compound & symmetry & system & functional & remark & result & measured \\
\hline
cubic InIr$_{7}$ & Fm-3m & lattice parameters set to Pt$_{7}$In values & r2SCAN meta-GGA & doubtful & average DOS within approximately ±0.2 eV of the Fermi level 0.788 states/eV per atom & - \\
IrAl2 & P-62m & (10-10) surface, 18.4 Å film & DFT (PBEsol) & - & average DOS within approximately ±0.2 eV of the Fermi level 0.343 states/eV per atom & - \\
ZnSiAs2 & R3m & - & v2-sregTM & - & average DOS within approximately ±0.2 eV of the Fermi level 0.121 states/eV per atom & - \\
Ba2FeF6 & I4/mmm & - & DFT-LDA & - & average DOS within approximately ±0.2 eV of the Fermi level 0.597 states/eV per atom; spin polarization near the Fermi level -100 %; largest on-site spin moment 3.605 μB & ordered moment = 3.46 μB (for Fe, 4.2 K) \\
L12 Pt3Sn & Pm-3m & -1% biaxial strain in the (001) plane & HSE06 hybrid DFT & - & average DOS within approximately ±0.2 eV of the Fermi level 0.220 states/eV per atom; Fermi velocity averaged over the Fermi surface 3.777 10⁵ m/s; elastic strain energy 3.025 meV atom⁻¹; average of the two in-plane principal stresses (tension taken as positive) -2.974 GPa & - \\
hexagonal Bi$_{2}$Ca$_{6}$Pd & P-62m & - & r2SCAN+SOC & - & average DOS within approximately ±0.2 eV of the Fermi level 0.661 states/eV per atom & - \\
orthorhombic AlY & Cmcm & - & rev-vdW-DF2 & - & average DOS within approximately ±0.2 eV of the Fermi level 1.182 states/eV per atom; Fermi velocity averaged over the Fermi surface 2.681 10⁵ m/s & - \\
orthorhombic CSiSn$_{3}$ & Ima2 & - & r2SCAN meta-GGA & doubtful & average DOS within approximately ±0.2 eV of the Fermi level 0.287 states/eV per atom & - \\
Ti2InTe4 & P2/m & on the lattice of Zr2InTe4 & DFT (PBEsol) & - & average DOS within approximately ±0.2 eV of the Fermi level 0.753 states/eV per atom; arithmetic mean of the Voigt and Reuss shear moduli 15.05 GPa; polycrystalline Young's modulus (Hill) 36.26 GPa; ν$_{VRH}$ 0.205; aggregate compressional wave velocity V$_{P}$ 2.744 km s⁻¹; v$_{t}$ (polycrystal) 1.671 km s⁻¹ & - \\
NaCsTa2S4 & P-3m1 & - & DFT-LDA & - & average DOS within approximately ±0.2 eV of the Fermi level 0.118 states/eV per atom & - \\
tetragonal BaGe$_{6}$Ir$_{4}$(001) & I-42m & 9.0 Å thin film & HSE12 & - & average DOS within approximately ±0.2 eV of the Fermi level 0.263 states/eV per atom & - \\
tetragonal Au$_{2}$BaGa$_{2}$ & I4/mmm & +1.5% [001] uniaxial strain & HSE06 hybrid DFT & - & average DOS within approximately ±0.2 eV of the Fermi level 0.467 states/eV per atom; elastic strain energy 0.534 meV atom⁻¹; σ$_{uniaxial}$ (tensile > 0) 0.513 GPa & - \\
La4SnPTe2 & P2/m & - & DFT-LDA & - & average DOS within approximately ±0.2 eV of the Fermi level 0.385 states/eV per atom & - \\
tetragonal Ba$_{2}$CuF$_{2}$O$_{2}$ & I4/mmm & - & vdW-DF2 & - & average DOS within approximately ±0.2 eV of the Fermi level 0.116 states/eV per atom & - \\
In2GeBi2 & C2/m & on the lattice of In2SnBi2 & HSE06 hybrid DFT & doubtful & average DOS within approximately ±0.2 eV of the Fermi level 0.345 states/eV per atom & - \\
monoclinic Fe$_{2}$Ge$_{4}$La$_{3}$ & C2/m & - & DFT (PBEsol) & - & average DOS within approximately ±0.2 eV of the Fermi level 0.855 states/eV per atom; spin polarization near the Fermi level -12.57 %; largest on-site spin moment 0.392 μB & - \\
hexagonal HfTe$_{2}$ (hafnium ditelluride) & P6$_{3}$mc & - & HSE06+D3(BJ) & - & average DOS within approximately ±0.2 eV of the Fermi level 0.194 states/eV per atom & - \\
TaMo2 & P4/mmm & (110) surface, 6.7 Å film & vdW-DF3-opt1 & - & average DOS within approximately ±0.2 eV of the Fermi level 1.194 states/eV per atom & - \\
Ru$_{2}$Si & - & (010)-oriented film, roughly 8 Å in thickness, outermost Ru sites occupied by Pd & HSE06 hybrid DFT & - & average DOS within approximately ±0.2 eV of the Fermi level 0.359 states/eV per atom & - \\
orthorhombic IrRhV$_{2}$ & Cmmm & strained +1.8% in shear between [100] and [001] & DFT-LDA & - & average DOS within approximately ±0.2 eV of the Fermi level 0.734 states/eV per atom & - \\
ZrAuAl2 & Cmcm & (100) surface, 10.2 Å film & r2SCAN+SOC & - & average DOS within approximately ±0.2 eV of the Fermi level 0.558 states/eV per atom & - \\
tetragonal PtTe(101) & P4$_{2}$/mmc & 6.8 Å thin film & HISS+SOC & - & average DOS within approximately ±0.2 eV of the Fermi level 0.494 states/eV per atom & - \\
trigonal Pt$_{2}$Se$_{4}$Te$_{2}$Zr & P-3m1 & - & r2SCAN meta-GGA & - & average DOS within approximately ±0.2 eV of the Fermi level 0.243 states/eV per atom & - \\
tetragonal Ge$_{3}$Nb$_{4}$V(101) & I4/mcm & 11.2 Å thin film & N12 & - & average DOS within approximately ±0.2 eV of the Fermi level 0.672 states/eV per atom & - \\
trigonal MoNb4CN4 & P3m1 & - & DFT (PBEsol) & - & average DOS within approximately ±0.2 eV of the Fermi level 0.232 states/eV per atom; arithmetic mean of the Voigt and Reuss shear moduli 213.6 GPa; polycrystalline Young's modulus (Hill) 528.3 GPa; elastic constant C$_{11}$ 596.0 GPa; elastic constant C$_{12}$ 205.9 GPa; elastic constant C$_{13}$ 158.6 GPa & - \\
Zr4PdAg & Cmmm & - & DFT (PBEsol) & - & average DOS within approximately ±0.2 eV of the Fermi level 0.561 states/eV per atom; arithmetic mean of the Voigt and Reuss shear moduli 43.59 GPa; polycrystalline Young's modulus (Hill) 117.0 GPa; Drude ħω_p (rms average over x, y and z) 3.733 eV; orientation-averaged ρλ product 19.25 10⁻¹⁶ Ω m²; ν$_{VRH}$ 0.343 & - \\
tetragonal AgPtW & P4/nmm & (001) in-plane biaxial strain of +2.4% & optB88-vdW & - & average DOS within approximately ±0.2 eV of the Fermi level 0.423 states/eV per atom; elastic strain energy 18.52 meV atom⁻¹; average of the two in-plane principal stresses (tension taken as positive) 7.125 GPa & - \\
monoclinic Al$_{7}$Ni & C2/m & - & TM & - & average DOS within approximately ±0.2 eV of the Fermi level 0.378 states/eV per atom & - \\
tetragonal NbO$_{4}$Sr$_{2}$ & I4/mmm & +1% [110] uniaxial strain & DFT (PBEsol) & - & average DOS within approximately ±0.2 eV of the Fermi level 0.401 states/eV per atom; elastic strain energy 0.602 meV atom⁻¹; σ$_{uniaxial}$ (tensile > 0) 1.300 GPa & - \\
tetragonal AuCu$_{2}$S$_{2}$ & I4/mmm & lattice parameters set to AuAg$_{2}$S$_{2}$ values & rev-vdW-DF2 & - & average DOS within approximately ±0.2 eV of the Fermi level 0.286 states/eV per atom & - \\
monoclinic Pt$_{2}$Se$_{4}$TaTe$_{2}$ & C2/m & - & HSE06 hybrid DFT & - & average DOS within approximately ±0.2 eV of the Fermi level 0.595 states/eV per atom & - \\
orthorhombic MoP$_{2}$ (molybdenum diphosphide) & Cmc2$_{1}$ & -0.75% [100] uniaxial strain & HSE06 hybrid DFT & - & average DOS within approximately ±0.2 eV of the Fermi level 0.112 states/eV per atom; elastic strain energy 0.700 meV atom⁻¹; σ$_{uniaxial}$ (tensile > 0) -2.236 GPa & - \\